Simulation summary

EuRa₂B₆O₁₂ (space group R3̄) | DFT-r2SCAN | energy above the convex hull: 0.0 meV per atom | cohesive energy of the solid: 6.50 eV atom⁻¹ | total density of states (TDOS) at EF: 0.05 per eV per atom | γ_band: 2.3 mJ/(mol K²) | density: 4.98 g/cm³ | E_form (SOC): -2.865 eV atom⁻¹
InRh₂NiB (space group P4/mmm) | DFT-r2SCAN | energy above the convex hull: 5 meV per atom | cohesive energy of the solid: 5.23 eV atom⁻¹ | total density of states (TDOS) at EF: 0.11 per eV per atom | γ_band: 1.30 mJ/(mol K²) | density: 9.87 g/cm³